DFT results

Zn2Ge2AsP3 (C2), Fe on Zn's site by r²SCAN with HSE06 band edges => emission FWHM at room temperature for hole capture in charge state -1 0.21 eV
LSO (lutetium orthosilicate), As at the Si position (AsSi) by r²SCAN with HSE06 band edges => emission FWHM at room temperature for hole capture in charge state -1 0.74 eV
rhombohedral YOF (R-3m), interstitial Mo by hybrid DFT (HSE06) (remark: further charges may be stable) => emission FWHM at room temperature for hole capture in charge state +1 0.67 eV
RbTi₂Br₉ (P2/c), Sr at the Rb position (SrRb) by r²SCAN+rVV10 with HSE06 band edges (remark: further charges may be stable) => emission FWHM at room temperature for hole capture in charge state 0 0.33 eV
Rb₂Cu₂TiS₄ (P4₂/mcm), S vacancy (VS) by r²SCAN with HSE06 band edges (remark: further charges may be stable) => emission FWHM at room temperature for hole capture in charge state 0 0.39 eV
rock-salt aluminium nitride, N interstitial (Nᵢ) by r²SCAN with HSE06 band edges => free-to-bound emission linewidth at room temperature (electron capture in charge state 0) 0.81 eV
Ti₂O(PO₄)₂ (P-1), H at an interstitial site (Hᵢ) by r²SCAN with HSE06 band edges => emission FWHM at room temperature for hole capture in charge state 0 0.76 eV
BaAg₂O₂ (I4₁/amd), Ag on the Ba site (AgBa) by r²SCAN with HSE06 band edges (remark: further charges may be stable) => emission FWHM at room temperature for hole capture in charge state -3 0.43 eV